First-principles data

La3Ni3Ga (Cmcm)
functional: r2SCAN meta-GGA
ωp: 2.70 eV
r.m.s. Fermi speed: 2.65 ×10⁵ m/s
figure of merit ρ0λ: 19.4 ×10⁻¹⁶ Ω m²
lowest plasma frequency ωp: 2.35 eV
maximum plasma frequency: 3.14 eV
resistivity–mean free path product along the best axis: 14.9 ×10⁻¹⁶ Ω m²

Ba-Ga-Sn compound Ba8Ga2Sn (C2/m, No. 12)
functional: r2SCAN meta-GGA
ωp: 1.09 eV
r.m.s. Fermi speed: 2.15 ×10⁵ m/s
figure of merit ρ0λ: 97.3 ×10⁻¹⁶ Ω m²
lowest plasma frequency ωp: 1.01 eV
maximum plasma frequency: 1.15 eV
resistivity–mean free path product along the best axis: 86.4 ×10⁻¹⁶ Ω m²

Mg-Rh-Cu-In compound Mg3RhCu2In3 (P-62m, No. 189)
functional: r2SCAN meta-GGA
ωp: 5.13 eV
r.m.s. Fermi speed: 7.48 ×10⁵ m/s
figure of merit ρ0λ: 15.4 ×10⁻¹⁶ Ω m²
lowest plasma frequency ωp: 4.42 eV
maximum plasma frequency: 5.44 eV
resistivity–mean free path product along the best axis: 14.2 ×10⁻¹⁶ Ω m²

Ag8Zn3Al2 (C2/m)
functional: r2SCAN meta-GGA
ωp: 5.27 eV
r.m.s. Fermi speed: 8.34 ×10⁵ m/s
figure of merit ρ0λ: 15.9 ×10⁻¹⁶ Ω m²
lowest plasma frequency ωp: 4.93 eV
maximum plasma frequency: 5.77 eV
resistivity–mean free path product along the best axis: 13.8 ×10⁻¹⁶ Ω m²

La3Au2Zn2Si4 (Immm)
functional: r2SCAN meta-GGA
ωp: 2.89 eV
r.m.s. Fermi speed: 4.28 ×10⁵ m/s
figure of merit ρ0λ: 28.3 ×10⁻¹⁶ Ω m²
lowest plasma frequency ωp: 1.93 eV
maximum plasma frequency: 3.38 eV
resistivity–mean free path product along the best axis: 19.2 ×10⁻¹⁶ Ω m²

Fe-Co-Al compound Fe6CoAl (P4/mmm, No. 123)
functional: r2SCAN meta-GGA
ωp: 5.53 eV
r.m.s. Fermi speed: 6.02 ×10⁵ m/s
figure of merit ρ0λ: 12.0 ×10⁻¹⁶ Ω m²
lowest plasma frequency ωp: 5.39 eV
maximum plasma frequency: 5.80 eV
resistivity–mean free path product along the best axis: 11.3 ×10⁻¹⁶ Ω m²

CuMgInF6 (copper magnesium indium fluoride) (P4_2nm, No. 102)
functional: r2SCAN meta-GGA
ωp: 0.57 eV
r.m.s. Fermi speed: 1.35 ×10⁵ m/s
figure of merit ρ0λ: 333 ×10⁻¹⁶ Ω m²
lowest plasma frequency ωp: 0.55 eV
maximum plasma frequency: 0.59 eV
resistivity–mean free path product along the best axis: 291 ×10⁻¹⁶ Ω m²

ScNiSi2 (Cmcm)
functional: r2SCAN meta-GGA
ωp: 4.45 eV
r.m.s. Fermi speed: 5.56 ×10⁵ m/s
figure of merit ρ0λ: 14.9 ×10⁻¹⁶ Ω m²
lowest plasma frequency ωp: 3.49 eV
maximum plasma frequency: 4.90 eV
resistivity–mean free path product along the best axis: 12.5 ×10⁻¹⁶ Ω m²

V4CrSi3 (vanadium chromium silicide) (I4/mcm, No. 140)
functional: r2SCAN meta-GGA
ωp: 1.75 eV
r.m.s. Fermi speed: 1.51 ×10⁵ m/s
figure of merit ρ0λ: 26.9 ×10⁻¹⁶ Ω m²
lowest plasma frequency ωp: 1.61 eV
maximum plasma frequency: 2.00 eV
resistivity–mean free path product along the best axis: 21.5 ×10⁻¹⁶ Ω m²

Sc5Co4Zn (P4/mmm)
functional: r2SCAN meta-GGA
ωp: 3.13 eV
r.m.s. Fermi speed: 3.82 ×10⁵ m/s
figure of merit ρ0λ: 21.3 ×10⁻¹⁶ Ω m²
lowest plasma frequency ωp: 0.98 eV
maximum plasma frequency: 3.77 eV
resistivity–mean free path product along the best axis: 15.0 ×10⁻¹⁶ Ω m²

Ca3Ni2Ga2 (Pbcm)
functional: r2SCAN meta-GGA
ωp: 1.90 eV
r.m.s. Fermi speed: 2.37 ×10⁵ m/s
figure of merit ρ0λ: 36.0 ×10⁻¹⁶ Ω m²
lowest plasma frequency ωp: 1.18 eV
maximum plasma frequency: 2.39 eV
resistivity–mean free path product along the best axis: 25.0 ×10⁻¹⁶ Ω m²

Mg-Ag-Au compound Mg2Ag3Au4 (C2/m, No. 12)
functional: r2SCAN meta-GGA
ωp: 7.14 eV
r.m.s. Fermi speed: 11.9 ×10⁵ m/s
figure of merit ρ0λ: 11.8 ×10⁻¹⁶ Ω m²
lowest plasma frequency ωp: 6.88 eV
maximum plasma frequency: 7.51 eV
resistivity–mean free path product along the best axis: 10.7 ×10⁻¹⁶ Ω m²

Y3Te4 (yttrium telluride) (I4/mmm, No. 139)
functional: r2SCAN+rVV10
ωp: 3.30 eV
r.m.s. Fermi speed: 6.87 ×10⁵ m/s
figure of merit ρ0λ: 31.3 ×10⁻¹⁶ Ω m²
lowest plasma frequency ωp: 2.93 eV
maximum plasma frequency: 3.48 eV
resistivity–mean free path product along the best axis: 29.2 ×10⁻¹⁶ Ω m²

Ge3Se7Y10 (C2/m, No. 12)
functional: r2SCAN meta-GGA
ωp: 3.91 eV
r.m.s. Fermi speed: 6.91 ×10⁵ m/s
figure of merit ρ0λ: 23.0 ×10⁻¹⁶ Ω m²
lowest plasma frequency ωp: 3.80 eV
maximum plasma frequency: 4.07 eV
resistivity–mean free path product along the best axis: 21.3 ×10⁻¹⁶ Ω m²

Ho4Rh7Ge6 (holmium rhodium germanide) (Im-3m, No. 229)
functional: r2SCAN meta-GGA
ωp: 2.80 eV
r.m.s. Fermi speed: 3.12 ×10⁵ m/s
figure of merit ρ0λ: 21.4 ×10⁻¹⁶ Ω m²

Co-Pd compound CoPd (Pmma, No. 51)
functional: r2SCAN meta-GGA
ωp: 6.26 eV
r.m.s. Fermi speed: 5.57 ×10⁵ m/s
figure of merit ρ0λ: 8.90 ×10⁻¹⁶ Ω m²
lowest plasma frequency ωp: 6.01 eV
maximum plasma frequency: 6.58 eV
resistivity–mean free path product along the best axis: 7.57 ×10⁻¹⁶ Ω m²

W-Mo compound W3Mo (Cmcm, No. 63)
functional: r2SCAN meta-GGA
ωp: 7.33 eV
r.m.s. Fermi speed: 8.84 ×10⁵ m/s
figure of merit ρ0λ: 8.45 ×10⁻¹⁶ Ω m²
lowest plasma frequency ωp: 7.26 eV
maximum plasma frequency: 7.41 eV
resistivity–mean free path product along the best axis: 8.20 ×10⁻¹⁶ Ω m²

Y-Ru-Cu compound Y6Ru5Cu (Cmmm, No. 65)
functional: r2SCAN meta-GGA
ωp: 4.52 eV
r.m.s. Fermi speed: 5.48 ×10⁵ m/s
figure of merit ρ0λ: 14.3 ×10⁻¹⁶ Ω m²
lowest plasma frequency ωp: 4.27 eV
maximum plasma frequency: 4.80 eV
resistivity–mean free path product along the best axis: 12.8 ×10⁻¹⁶ Ω m²

BaPd4CuSb2 (barium palladium copper antimonide) (R-3m, No. 166)
functional: r2SCAN meta-GGA
ωp: 3.97 eV
r.m.s. Fermi speed: 4.64 ×10⁵ m/s
figure of merit ρ0λ: 16.4 ×10⁻¹⁶ Ω m²
lowest plasma frequency ωp: 1.26 eV
maximum plasma frequency: 4.78 eV
resistivity–mean free path product along the best axis: 11.5 ×10⁻¹⁶ Ω m²

Fe-Pd-Al compound Fe3Pd12Al (P4/mmm, No. 123)
functional: r2SCAN meta-GGA
ωp: 4.06 eV
r.m.s. Fermi speed: 4.34 ×10⁵ m/s
figure of merit ρ0λ: 17.0 ×10⁻¹⁶ Ω m²
lowest plasma frequency ωp: 3.88 eV
maximum plasma frequency: 4.15 eV
resistivity–mean free path product along the best axis: 15.9 ×10⁻¹⁶ Ω m²

BaCoAs2 (barium cobalt arsenide) (Fmm2, No. 42)
functional: r2SCAN meta-GGA
ωp: 2.29 eV
r.m.s. Fermi speed: 3.48 ×10⁵ m/s
figure of merit ρ0λ: 34.1 ×10⁻¹⁶ Ω m²
lowest plasma frequency ωp: 0.72 eV
maximum plasma frequency: 3.26 eV
resistivity–mean free path product along the best axis: 16.1 ×10⁻¹⁶ Ω m²

Yb-Zn-Ga-Al compound YbZnGaAl2 (I4mm, No. 107)
functional: r2SCAN meta-GGA
ωp: 3.88 eV
r.m.s. Fermi speed: 5.60 ×10⁵ m/s
figure of merit ρ0λ: 19.9 ×10⁻¹⁶ Ω m²
lowest plasma frequency ωp: 2.42 eV
maximum plasma frequency: 4.44 eV
resistivity–mean free path product along the best axis: 15.7 ×10⁻¹⁶ Ω m²

YZnAlGe2 (yttrium zinc aluminum germanide) (P3m1, No. 156)
functional: r2SCAN meta-GGA
ωp: 2.52 eV
r.m.s. Fermi speed: 5.61 ×10⁵ m/s
figure of merit ρ0λ: 48.0 ×10⁻¹⁶ Ω m²
lowest plasma frequency ωp: 2.05 eV
maximum plasma frequency: 2.73 eV
resistivity–mean free path product along the best axis: 39.8 ×10⁻¹⁶ Ω m²

Sr-Pt-Ga compound Sr3Pt2Ga9 (Immm, No. 71)
functional: r2SCAN meta-GGA
ωp: 3.55 eV
r.m.s. Fermi speed: 5.33 ×10⁵ m/s
figure of merit ρ0λ: 22.2 ×10⁻¹⁶ Ω m²
lowest plasma frequency ωp: 2.36 eV
maximum plasma frequency: 4.30 eV
resistivity–mean free path product along the best axis: 15.7 ×10⁻¹⁶ Ω m²